Computed values

PBEsol run on CoFe6Si in P4/mmm, #123, +1% (110) biaxial strain finished: strain along the (110) plane normal = -1.221 %